Task: estimate the r2SCAN result for amorphous Co65B25Fe5P5 (remark: a learned potential made the glass).
Answer: density (d) 7.949 g/cc, mean coordination number ⟨r⟩ 11.865, average bond length 2.369 Å and ΔEf -0.043 eV/atom

Q: What does r2SCAN give for Fe0.59Co0.09B0.32 metallic glass (remark: a learned potential made the glass)?
A: The density (d) is 7.204 g/cc, the mean coordination number ⟨r⟩ is 11.92, the average bond length is 2.392 Å and the ΔEf is -0.033 eV/atom.

Q: What does r²SCAN+rVV10 give for a-Al0.37Si0.34La0.29O1.67 (remark: a learned potential made the glass)?
A: The mass per unit volume is 4.06 g/cc.

Task: estimate the r²SCAN+rVV10 result for amorphous Hf45Al26Nb23Si6 oxide (remark: a learned potential made the glass).
Answer: density (d) 6.403 g/cc, elastic modulus (E) 130.721 GPa, cation coordination number (mean) 5.645, average bond length 1.992 Å and ΔEf -3.331 eV/atom

Q: What does r2SCAN give for K3Na3Sc2In4O12 (space group P-3m1)?
A: The theoretical density is 4.88 g/cc, the ΔE vs. competing phases is 10 meV/atom and the crystal binding energy relative to isolated atoms is 4.65 eV/atom.

Q: What does r²SCAN+rVV10 give for ZnAl2GeSe6 (space group P-4)?
A: The theoretical density is 4.51 g/cc, the ΔE vs. competing phases is 9 meV/atom and the crystal binding energy relative to isolated atoms is 3.71 eV/atom.

Task: estimate the a learned potential result for a-Ge0.12As0.29Se0.201S0.389.
Answer: mass per unit volume 3.337 g/cc, atomic number density 34.189 atoms/nm³ and average coordination 2.540

Task: estimate the PBEsol result for Hf3Pb (space group Cmcm).
Answer: theoretical density 14.33 g/cc, mean nearest-neighbour distance 3.051 Å, a-axis lattice constant 6.176 Å, cell parameter along the b axis 10.94 Å, c-axis length 5.095 Å and mean bond length between the Hf site and its 12 nearest neighbours 3.120 Å

Q: What does r2SCAN give for Ga2PAs (space group Pmn21)?
A: The theoretical density is 4.748 g/cc, the mean nearest-neighbour distance is 2.381 Å, the a-axis lattice constant is 3.932 Å, the cell parameter along the b axis is 7.867 Å, the c-axis length is 5.548 Å and the mean bond length between the Ga site and its 4 nearest neighbours is 2.407 Å.

Task: estimate the r²SCAN+rVV10 result for amorphous Hf38Zr29La21Mg12 oxynitride with 40% N (remark: a learned potential made the glass).
Answer: mass per unit volume 7.08 g/cc

Task: estimate the rev-vdW-DF2 result for TlPbSe2 (space group R-3m).
Answer: theoretical density 8.27 g/cc, ΔE vs. competing phases 32 meV/atom and density of states at the Fermi level 0.63 per eV per atom

Q: What does r2SCAN give for Ca2ScO3 (space group Immm)?
A: The theoretical density is 3.79 g/cc, the ΔE vs. competing phases is 92 meV/atom, the crystal binding energy relative to isolated atoms is 5.92 eV/atom and the density of states at the Fermi level is 0.28 per eV per atom.

Task: estimate the r2SCAN result for SrCrTiO6 (space group P-1).
Answer: theoretical density 3.62 g/cc, ΔE vs. competing phases 97 meV/atom and crystal binding energy relative to isolated atoms 5.72 eV/atom

Q: What does r2SCAN give for Cu4NbPSe3 (space group R3m)?
A: The theoretical density is 5.82 g/cc, the ΔE vs. competing phases is 91 meV/atom and the crystal binding energy relative to isolated atoms is 4.07 eV/atom.

Q: What does a learned potential give for a-Si0.07As0.22Te0.71?
A: The mass per unit volume is 5.324 g/cc, the atomic number density is 29.404 atoms/nm³ and the average coordination is 2.562.

Task: estimate the r²SCAN+rVV10 result for a-Ta0.65Bi0.13Si0.09Te0.13O2.26 (remark: a learned potential made the glass).
Answer: density (d) 6.937 g/cc, elastic modulus (E) 74.382 GPa, cation coordination number (mean) 5.238, average bond length 1.977 Å and ΔEf -2.636 eV/atom

Task: estimate the r²SCAN+rVV10 result for a-Hf0.5Si0.23Lu0.16Al0.11O1.86 (remark: a learned potential made the glass).
Answer: mass per unit volume 7.00 g/cc

Task: estimate the r²SCAN+rVV10 result for a-Si0.46Ge0.29Al0.13B0.12O1.88 (remark: a learned potential made the glass).
Answer: density (d) 2.759 g/cc, elastic modulus (E) 58.384 GPa, cation coordination number (mean) 3.904, average bond length 1.652 Å and ΔEf -2.551 eV/atom

Q: What does r2SCAN give for Cu2SiS3 (space group Imm2) (NSP calculation)?
A: The theoretical density is 4.00 g/cc and the crystal binding energy relative to isolated atoms is 4.08 eV/atom.
In experiments on Cu2SiS3 (tetragonal), the density is 3.89 g/cm³ (low-temperature modification, from X-ray cell).

Task: estimate the r2SCAN result for LiCuAlBS4 (space group Pc).
Answer: theoretical density 2.93 g/cc, ΔE vs. competing phases 27 meV/atom and crystal binding energy relative to isolated atoms 4.32 eV/atom

Task: estimate the a learned potential result for a-Ge0.13As0.39S0.48.
Answer: mass per unit volume 3.236 g/cc, atomic number density 36.059 atoms/nm³ and average coordination 2.657

Q: What does r2SCAN give for Rb2SrSnTe4 (space group I-42m)?
A: The theoretical density is 4.63 g/cc, the ΔE vs. competing phases is 27 meV/atom and the crystal binding energy relative to isolated atoms is 3.07 eV/atom.

Q: What does r2SCAN give for Zr4CoNi (space group I422)?
A: The theoretical density is 7.33 g/cc.

Q: What does r2SCAN give for ZrVFe4 (space group F-43m)?
A: The theoretical density is 7.30 g/cc.

Q: What does r2SCAN give for CaTc2Ge2 (space group I4/mmm)?
A: The theoretical density is 6.88 g/cc, the ΔE vs. competing phases is 55 meV/atom, the crystal binding energy relative to isolated atoms is 4.82 eV/atom and the density of states at the Fermi level is 0.53 per eV per atom.

Q: What does r²SCAN+rVV10 give for ordered Mg0.4Cd0.6Se (space group I-4m2)?
A: The theoretical density is 4.73 g/cc, the ΔE vs. competing phases is 10 meV/atom and the crystal binding energy relative to isolated atoms is 3.12 eV/atom.

Task: estimate the r2SCAN result for RaMg2(AsO4)2 (space group R-3).
Answer: theoretical density 5.22 g/cc, ΔE vs. competing phases -36 meV/atom and crystal binding energy relative to isolated atoms 4.91 eV/atom

Q: What does r2SCAN give for Ba4Pd3Ga (space group Pmm2)?
A: The theoretical density is 6.03 g/cc.

Q: What does r²SCAN+rVV10 give for SmZnPO (space group R-3m)?
A: The theoretical density is 6.38 g/cc and the ΔE vs. competing phases is -89 meV/atom.

Q: What does r²SCAN+rVV10 give for a-Ge0.22As0.19Te0.28Se0.31 (remark: a learned potential made the glass)?
A: The density (d) is 4.821 g/cc, the elastic modulus (E) is 20.646 GPa, the mean coordination number ⟨r⟩ is 2.640, the average bond length is 2.512 Å and the ΔEf is -0.037 eV/atom.

Q: What does r2SCAN give for Ti3Co2Ga3 (space group P-62m)?
A: The theoretical density is 6.87 g/cc, the ΔE vs. competing phases is 42 meV/atom, the crystal binding energy relative to isolated atoms is 4.48 eV/atom and the density of states at the Fermi level is 0.44 per eV per atom.

Q: What does r2SCAN give for Sr4GaSn (space group C2/c)?
A: The theoretical density is 3.68 g/cc.